Computed values

When Ca2TiO4 (Fd-3m) is calculated with DFT-r2SCAN, the unit cell volume (56 atoms) is 751.5 Å³. When beta-K$_2$CO$_3$ (No. 15) is calculated with PET-MAD-S 1.6 (machine-learned potential), the volume of the conventional unit cell is 372.5 Å³ and the number of atoms in the cell is 24. When BaRhH$_2$ (No. 63) is calculated with r²SCAN+rVV10, the unit cell volume is 265.4 Å³ and the number of formula units Z is 4. When LiPrPtSn (No. 216) is calculated with DFT-r2SCAN, the unit cell volume (16 atoms) is 356.5 Å³. We ran DFT-PBEsol on Ga$_3$Al$_2$N$_3$P$_2$ (No. 160) and found that its unit-cell volume (hexagonal axes) is 431.4 Å³ and its number of atoms in the cell is 30. When CsScCuF$_6$ (No. 149) is calculated with SevenNet-0 (machine-learned potential), the volume of the conventional unit cell (Z = 1) is 170.9 Å³ and the volume per atom is 18.99 Å³. We ran r²SCAN+rVV10 on Sc$_2$TiN$_3$ (No. 139) and found that its volume of the conventional unit cell (Z = 2) is 127.2 Å³. We ran PBE+U on PbNi$_2$V$_2$O$_8$ (No. 148) and found that its unit cell volume (hexagonal axes, 39 atoms) is 489.5 Å³. When InYScAl (F-43m) is calculated with DFT-HSE06, the volume of the conventional unit cell (16 atoms) is 366.4 Å³ and the volume per atom is 22.90 Å³. We ran DFT-PBEsol on Sn2TiGe3Se12 (P1) and found that its volume of the unit cell is 497.9 Å³ and its number of atoms in the cell is 18. We ran r²SCAN+rVV10 on BiZr$_4$Te$_3$ (No. 59) and found that its volume of the unit cell (Z = 2) is 411.5 Å³ and its volume per atom is 25.72 Å³. We ran DFT-PBEsol on Al$_3$AsSb$_2$ (No. 9) and found that its unit cell volume (24 atoms) is 648.5 Å³. When romarchite (SnO) is calculated with HSE06+D3(BJ), the unit cell volume (Z = 2) is 66.03 Å³. We ran DFT-PBEsol on TiGaSb (No. 43) and found that its cell volume (Z = 8) is 431.2 Å³. When Sm$_8$Pd$_7$TlSb$_{16}$ (No. 119) is calculated with DFT-PBEsol, the unit cell volume is 1503 Å³ and the number of atoms in the cell is 64. When Ga3AlP4 (Pmm2) is calculated with SevenNet-0 (machine-learned potential), the volume of the unit cell is 167.0 Å³ and the number of atoms in the cell is 8. We ran r²SCAN+rVV10 on PtSnS2 (Pc) and found that its unit cell volume (Z = 6) is 512.2 Å³. When LiV4O8 (C2/m) is calculated with r²SCAN+U, the unit-cell volume (Z = 2) is 281.3 Å³. When ScBN$_2$ (No. 51) is calculated with rev-vdW-DF2, the volume of the unit cell is 79.96 Å³ and the number of atoms in the cell is 8. We ran DFT-HSE06 on AgCd2GaSe4 (I-42m) and found that its unit cell volume (16 atoms) is 432.9 Å³ and its volume per atom is 27.05 Å³. When Zr5Ga3B (P63/mcm) is calculated with DFT-r2SCAN, the cell volume V (Z = 2) is 331.6 Å³. We ran DFT-PBE on SrGaSiH (No. 156) and found that its cell volume (Z = 1) is 75.95 Å³. We ran DFT-r2SCAN on c-BAs and found that its volume of the unit cell (Z = 4) is 109.5 Å³ and its volume per atom is 13.69 Å³. We ran DFT-r2SCAN on monoclinic InTaO$_4$ and found that its cell volume (Z = 2) is 145.9 Å³.